Simulation summary

magnesium oxide, nearest-neighbor H_i–Na_Mg pair
functional: HSE
spin magnetic moment in the 0 charge state: 0 μ_B
spin magnetic moment in the -2 charge state: 0 μ_B

alpha-alumina [R-3c, rhombohedral], nearest-neighbor Cl_O–C_Al pair
functional: HSE
remark: a lower state of C_Al–Cl_O(+3) may be missing; C_Al–Cl_O can rearrange into a lower defect
spin magnetic moment in the +3 charge state: 1 μ_B